Calculated properties

## rhombohedral KSmTe2 (R-3m)
HSE06 results
thermopower of the undoped material at 900 K assuming DOS-proportional scattering: 16 μV/K

## trigonal AgAsSeO6 (P312)
r²SCAN with spin–orbit coupling results
remark: The undoped crystal's own electrons and holes change the coefficient by 10 μV/K or more up to 10¹⁸ per cm³ at 600 K and up to 10¹⁹ at 900 K, and the second set's often at heavier doping and lower temperature too. Those values, of which some even have their sign reversed, hang on the gap, and on giving electrons and holes the same relaxation time. r2SCAN usually makes a gap too narrow. HSE06 gives these bands a gap of 1.97 eV
thermopower of the undoped material at 600 K assuming DOS-proportional scattering: -568 μV/K
thermopower of the undoped material at 900 K assuming DOS-proportional scattering: -370 μV/K

## SrCdBi2 (I4/mmm)
r²SCAN with spin–orbit coupling results
remark: The undoped crystal's own electrons and holes change the coefficient by 10 μV/K or more up to 10²⁰ per cm³ at 300 K, up to 10²¹ at 600 K and up to 10²¹ at 900 K, and the second set's often at heavier doping and lower temperature too. Those values, of which some even have their sign reversed, hang on the overlap, and on giving electrons and holes the same relaxation time. r2SCAN can close a real gap. HSE06 gives these bands no gap
thermopower of the undoped material at 300 K assuming DOS-proportional scattering: -105 μV/K
thermopower of the undoped material at 600 K assuming DOS-proportional scattering: -116 μV/K
thermopower of the undoped material at 900 K assuming DOS-proportional scattering: -110 μV/K

## D022 niobium trialuminide
r²SCAN with spin–orbit coupling results
remark: The undoped crystal's own electrons and holes change the coefficient by 10 μV/K or more up to 10²¹ per cm³ at 300 K, up to 10²¹ at 600 K and up to 10²¹ at 900 K, and the second set's often at heavier doping and lower temperature too. Those values hang on the overlap, and on giving electrons and holes the same relaxation time. HSE06 gives these bands no gap
thermopower of the undoped material at 300 K assuming DOS-proportional scattering: -75 μV/K
thermopower of the undoped material at 600 K assuming DOS-proportional scattering: -70 μV/K
thermopower of the undoped material at 900 K assuming DOS-proportional scattering: -61 μV/K

## Bi2Te3-type In2Te3 (R-3m)
r²SCAN with spin–orbit coupling results
remark: The undoped crystal's own electrons and holes change the coefficient by 10 μV/K or more up to 10²¹ per cm³ at 300 K, up to 10²¹ at 600 K and up to 10²¹ at 900 K, and the second set's often at heavier doping and lower temperature too. Those values hang on the overlap, and on giving electrons and holes the same relaxation time. r2SCAN can close a real gap. HSE06 gives these bands no gap
thermopower of the undoped material at 600 K assuming DOS-proportional scattering: -3 μV/K
thermopower of the undoped material at 900 K assuming DOS-proportional scattering: -18 μV/K

## monoclinic As2P (C2/m)
r²SCAN with spin–orbit coupling results
remark: The undoped crystal's own electrons and holes change the coefficient by 10 μV/K or more up to 10¹⁸ per cm³ at 900 K, and the second set's often at heavier doping and lower temperature too. Those values hang on the gap, and on giving electrons and holes the same relaxation time. r2SCAN usually makes a gap too narrow. HSE06 gives these bands a gap of 1.47 eV
thermopower of the undoped material at 600 K assuming DOS-proportional scattering: -512 μV/K
thermopower of the undoped material at 900 K assuming DOS-proportional scattering: -333 μV/K

## tetragonal NdZnSbO (P4/nmm)
HSE06 results
thermopower of the undoped material at 600 K assuming DOS-proportional scattering: -651 μV/K
thermopower of the undoped material at 900 K assuming DOS-proportional scattering: -414 μV/K

## triclinic CuC2NH2Br (P-1)
r²SCAN with spin–orbit coupling results
remark: The undoped crystal's own electrons and holes change the coefficient by 10 μV/K or more up to 10¹⁹ per cm³ at 900 K, and the second set's often at heavier doping and lower temperature too. Those values hang on the gap, and on giving electrons and holes the same relaxation time. r2SCAN usually makes a gap too narrow. HSE06 gives these bands a gap of 2.04 eV
thermopower of the undoped material at 600 K assuming DOS-proportional scattering: -392 μV/K
thermopower of the undoped material at 900 K assuming DOS-proportional scattering: -281 μV/K

## rhombohedral tungsten(IV) sulfide
r²SCAN with spin–orbit coupling results
remark: The undoped crystal's own electrons and holes change the coefficient by 10 μV/K or more up to 10¹⁸ per cm³ at 900 K, and the second set's often at heavier doping and lower temperature too. Those values hang on the gap, and on giving electrons and holes the same relaxation time. r2SCAN usually makes a gap too narrow. HSE06 gives these bands a gap of 1.45 eV
thermopower of the undoped material at 600 K assuming DOS-proportional scattering: 413 μV/K
thermopower of the undoped material at 900 K assuming DOS-proportional scattering: 362 μV/K

## β-magnesium silver antimonide
HSE06 with spin–orbit coupling results
thermopower of the undoped material at 300 K assuming DOS-proportional scattering: 3 μV/K
thermopower of the undoped material at 600 K assuming DOS-proportional scattering: 3 μV/K
thermopower of the undoped material at 900 K assuming DOS-proportional scattering: -3 μV/K

## tetragonal BaMg4Si3 (P4/mmm)
HSE06 with spin–orbit coupling results
thermopower of the undoped material at 300 K assuming DOS-proportional scattering: -26 μV/K
thermopower of the undoped material at 600 K assuming DOS-proportional scattering: -56 μV/K
thermopower of the undoped material at 900 K assuming DOS-proportional scattering: -58 μV/K

## CdIn2Se4 (I-42m)
r²SCAN with spin–orbit coupling results
thermopower of the undoped material at 600 K assuming DOS-proportional scattering: -954 μV/K
thermopower of the undoped material at 900 K assuming DOS-proportional scattering: -636 μV/K

## orthorhombic Ba2MgSbAs (Cmc21)
HSE06 with spin–orbit coupling results
thermopower of the undoped material at 600 K assuming DOS-proportional scattering: -620 μV/K
thermopower of the undoped material at 900 K assuming DOS-proportional scattering: -493 μV/K

## tetragonal silver metaborate (AgBO2) (I-42d)
r²SCAN with spin–orbit coupling results
thermopower of the undoped material at 900 K assuming DOS-proportional scattering: -894 μV/K

## Ba2Zn2Sb2O (P63/mmc)
r²SCAN with spin–orbit coupling results
remark: The undoped crystal's own electrons and holes change the coefficient by 10 μV/K or more up to 10¹⁹ per cm³ at 900 K, and the second set's often at heavier doping and lower temperature too. Those values hang on the gap, and on giving electrons and holes the same relaxation time. r2SCAN usually makes a gap too narrow. HSE06 gives these bands a gap of 0.85 eV
thermopower of the undoped material at 600 K assuming DOS-proportional scattering: 406 μV/K
thermopower of the undoped material at 900 K assuming DOS-proportional scattering: 227 μV/K

## W7MoSe16 (P-6m2)
HSE06 with spin–orbit coupling results
thermopower of the undoped material at 900 K assuming DOS-proportional scattering: 282 μV/K

## wurtz-stannite AgCd2GaSe4
HSE06 with spin–orbit coupling results
thermopower of the undoped material at 900 K assuming DOS-proportional scattering: -818 μV/K

## stannite Cu2ZnGeTe4
r²SCAN with spin–orbit coupling results
remark: The undoped crystal's own electrons and holes change the coefficient by 10 μV/K or more up to 10²⁰ per cm³ at 300 K, up to 10²⁰ at 600 K and up to 10²⁰ at 900 K, and the second set's often at heavier doping and lower temperature too. Those values, of which some even have their sign reversed, hang on the overlap, and on giving electrons and holes the same relaxation time. r2SCAN can close a real gap. HSE06 gives these bands a gap of 0.22 eV
thermopower of the undoped material at 300 K assuming DOS-proportional scattering: -23 μV/K
thermopower of the undoped material at 600 K assuming DOS-proportional scattering: -32 μV/K
thermopower of the undoped material at 900 K assuming DOS-proportional scattering: -25 μV/K

## orthorhombic Sr3SiO (Imma)
HSE06 with spin–orbit coupling results
thermopower of the undoped material at 300 K assuming DOS-proportional scattering: 183 μV/K
thermopower of the undoped material at 600 K assuming DOS-proportional scattering: -16 μV/K
thermopower of the undoped material at 900 K assuming DOS-proportional scattering: -52 μV/K

## orthorhombic SrYCuTe3 (Cmcm)
r²SCAN with spin–orbit coupling results
remark: The undoped crystal's own electrons and holes change the coefficient by 10 μV/K or more up to 10¹⁹ per cm³ at 900 K, and the second set's often at heavier doping and lower temperature too. Those values hang on the gap, and on giving electrons and holes the same relaxation time. r2SCAN usually makes a gap too narrow. HSE06 gives these bands a gap of 0.97 eV
thermopower of the undoped material at 600 K assuming DOS-proportional scattering: 72 μV/K
thermopower of the undoped material at 900 K assuming DOS-proportional scattering: -25 μV/K

## Zn4(P2S6)3 (C2/m)
r²SCAN with spin–orbit coupling results
thermopower of the undoped material at 900 K assuming DOS-proportional scattering: 466 μV/K

## tetragonal SrCaZnN2 (I4mm)
r²SCAN with spin–orbit coupling results
remark: The undoped crystal's own electrons and holes change the coefficient by 10 μV/K or more up to 10¹⁸ per cm³ at 900 K, and the second set's often at heavier doping and lower temperature too. Those values hang on the gap, and on giving electrons and holes the same relaxation time. r2SCAN usually makes a gap too narrow. HSE06 gives these bands a gap of 1.68 eV
thermopower of the undoped material at 600 K assuming DOS-proportional scattering: -125 μV/K
thermopower of the undoped material at 900 K assuming DOS-proportional scattering: 76 μV/K

## trigonal GaSiS3 (P-31m)
r²SCAN with spin–orbit coupling results
thermopower of the undoped material at 900 K assuming DOS-proportional scattering: -687 μV/K

## Sb8Se3S9 (P-1)
r²SCAN with spin–orbit coupling results
remark: The undoped crystal's own electrons and holes change the coefficient by 10 μV/K or more up to 10¹⁸ per cm³ at 900 K, and the second set's often at heavier doping and lower temperature too. Those values hang on the gap, and on giving electrons and holes the same relaxation time. r2SCAN usually makes a gap too narrow. In the DFT code and without spin-orbit coupling, HSE06 gives these bands a gap of 1.68 eV
thermopower of the undoped material at 600 K assuming DOS-proportional scattering: -899 μV/K
thermopower of the undoped material at 900 K assuming DOS-proportional scattering: -665 μV/K

## Ag2MgSnTe4 (I-4)
r²SCAN with spin–orbit coupling results
remark: The undoped crystal's own electrons and holes change the coefficient by 10 μV/K or more up to 10¹⁸ per cm³ at 600 K and up to 10¹⁹ at 900 K, and the second set's often at heavier doping and lower temperature too. Those values, of which some even have their sign reversed, hang on the gap, and on giving electrons and holes the same relaxation time. r2SCAN usually makes a gap too narrow. HSE06 gives these bands a gap of 0.89 eV
thermopower of the undoped material at 300 K assuming DOS-proportional scattering: -808 μV/K
thermopower of the undoped material at 600 K assuming DOS-proportional scattering: -389 μV/K
thermopower of the undoped material at 900 K assuming DOS-proportional scattering: -243 μV/K

## tetradymite-type Sb2Te2Se
r²SCAN with spin–orbit coupling results
remark: The undoped crystal's own electrons and holes change the coefficient by 10 μV/K or more up to 10¹⁸ per cm³ at 300 K, up to 10¹⁹ at 600 K and up to 10²⁰ at 900 K, and the second set's often at heavier doping and lower temperature too. Those values hang on the gap, and on giving electrons and holes the same relaxation time. r2SCAN usually makes a gap too narrow. HSE06 gives these bands a gap of 0.03 eV
thermopower of the undoped material at 900 K assuming DOS-proportional scattering: -27 μV/K

## BiTeS (C2/m)
HSE06 with spin–orbit coupling results
thermopower of the undoped material at 300 K assuming DOS-proportional scattering: -50 μV/K
thermopower of the undoped material at 600 K assuming DOS-proportional scattering: -46 μV/K
thermopower of the undoped material at 900 K assuming DOS-proportional scattering: -61 μV/K

## LiMg2Ga (Fm-3m)
r²SCAN with spin–orbit coupling results
remark: The undoped crystal's own electrons and holes change the coefficient by 10 μV/K or more up to 10²¹ per cm³ at 300 K, up to 10²¹ at 600 K and up to 10²¹ at 900 K, and the second set's often at heavier doping and lower temperature too. Those values, of which some even have their sign reversed, hang on the overlap, and on giving electrons and holes the same relaxation time. r2SCAN can close a real gap. HSE06 gives these bands no gap
thermopower of the undoped material at 300 K assuming DOS-proportional scattering: 6 μV/K
thermopower of the undoped material at 600 K assuming DOS-proportional scattering: 11 μV/K
thermopower of the undoped material at 900 K assuming DOS-proportional scattering: 15 μV/K

## tetragonal BiOSe (I4/mmm)
r²SCAN with spin–orbit coupling results
remark: The undoped crystal's own electrons and holes change the coefficient by 10 μV/K or more up to 10¹⁹ per cm³ at 600 K and up to 10²⁰ at 900 K, and the second set's often at heavier doping and lower temperature too. Those values, of which some even have their sign reversed, hang on the gap, and on giving electrons and holes the same relaxation time. r2SCAN usually makes a gap too narrow. HSE06 gives these bands a gap of 0.86 eV
thermopower of the undoped material at 300 K assuming DOS-proportional scattering: -825 μV/K
thermopower of the undoped material at 600 K assuming DOS-proportional scattering: -441 μV/K
thermopower of the undoped material at 900 K assuming DOS-proportional scattering: -309 μV/K

## tetragonal AgZn2BO4 (I-42m)
r²SCAN with spin–orbit coupling results
remark: The undoped crystal's own electrons and holes change the coefficient by 10 μV/K or more up to 10¹⁹ per cm³ at 900 K, and the second set's often at heavier doping and lower temperature too. Those values hang on the gap, and on giving electrons and holes the same relaxation time. r2SCAN usually makes a gap too narrow. HSE06 gives these bands a gap of 2.09 eV
thermopower of the undoped material at 600 K assuming DOS-proportional scattering: -750 μV/K
thermopower of the undoped material at 900 K assuming DOS-proportional scattering: -494 μV/K

## ZnMoN2 (P63mc)
HSE06 with spin–orbit coupling results
thermopower of the undoped material at 300 K assuming DOS-proportional scattering: 434 μV/K
thermopower of the undoped material at 600 K assuming DOS-proportional scattering: 276 μV/K
thermopower of the undoped material at 900 K assuming DOS-proportional scattering: 206 μV/K

## HfGeSe (P4/nmm)
HSE06 with spin–orbit coupling results
thermopower of the undoped material at 600 K assuming DOS-proportional scattering: 27 μV/K